First-principles data

| Formula | Space group | Case | Method | Remark | Result |
|---|---|---|---|---|---|
| AlB2-type yttrium diboride | - | - | r2SCAN+SOC | - | density of states within about 0.2 eV of the Fermi energy 0.284 states/eV per atom; average band velocity magnitude at EF 6.535 10⁵ m/s; direction-averaged Drude plasma frequency 5.259 eV; unscreened plasma energy in the basal plane 5.468 eV; Drude ħω_p (c-axis component) 4.813 eV; orientationally averaged ρλ figure of merit 12.05 10⁻¹⁶ Ω m² |
| Pt2Al3 | P-3m1 | at 5 GPa | r2SCAN | - | density of states within about 0.2 eV of the Fermi energy 0.164 states/eV per atom; direction-averaged Drude plasma frequency 5.615 eV; unscreened plasma energy in the basal plane 6.146 eV; Drude ħω_p (c-axis component) 4.366 eV; orientationally averaged ρλ figure of merit 16.95 10⁻¹⁶ Ω m²; resistivity–mean free path product in the basal plane 14.14 10⁻¹⁶ Ω m² |
| bismuth antimonide | Fm-3m, No. 225 | - | r2SCAN | doubtful | density of states within about 0.2 eV of the Fermi energy 0.235 states/eV per atom; average band velocity magnitude at EF 6.912 10⁵ m/s |
| TiSi | - | (100) film, about 7 Å thick, with Zr for the outermost Ti | PBEsol | - | density of states within about 0.2 eV of the Fermi energy 0.590 states/eV per atom |
| cobalt ditelluride | Pnnm, No. 58 | - | PBEsol | - | density of states within about 0.2 eV of the Fermi energy 0.836 states/eV per atom; degree of spin polarisation around EF -5.20 %; highest spin moment of any atom 0.294 Bohr magnetons |
| NbRuRhAl | P4mm, No. 99 | - | rSCAN | - | density of states within about 0.2 eV of the Fermi energy 0.612 states/eV per atom; average band velocity magnitude at EF 4.264 10⁵ m/s |
| B2 NiGa | - | at the lattice parameters of NiAl | SCAN | - | density of states within about 0.2 eV of the Fermi energy 0.406 states/eV per atom; average band velocity magnitude at EF 7.270 10⁵ m/s; highest spin moment of any atom 0.000 Bohr magnetons |
| TiNbN2 | P4/mmm, No. 123 | under uniaxial strain of +1% in the [110] direction | PBE | - | density of states within about 0.2 eV of the Fermi energy 0.459 states/eV per atom; average band velocity magnitude at EF 7.968 10⁵ m/s; elastic strain energy 1.723 meV atom⁻¹; uniaxial normal stress (compression negative) 5.769 GPa |